Within r2SCAN+U, Sr4CuMn2O9 (space group P1) is found to have an effective density of states for holes at room temperature of 4.9e+20 cm^-3, a VB1–VB2 splitting in the spin channel of the VBM of 0.01 eV and a ΔE to VB top of opposite spin of 0.64 eV. Ba2VO4 (space group P21/c) was studied in r2SCAN+U, where its effective density of states for holes at room temperature equals 1.2e+21 cm^-3, its VB1–VB2 splitting in the spin channel of the VBM equals 0.00 eV and its ΔE to VB top of opposite spin equals 2.99 eV. Within DFT-HSE06, Sr6Ru3O14 (space group P3) is found to have an effective density of states for holes at room temperature of 8.6e+20 cm^-3. Within DFT-r2SCAN, UCr<sub>2</sub>Na<sub>2</sub>S<sub>6</sub> (space group C2/m) is found to have an effective density of states for holes at room temperature of 1.6e+20 cm^-3, a VB1–VB2 splitting in the spin channel of the VBM of 0.06 eV and a ΔE to VB top of opposite spin of 1.37 eV.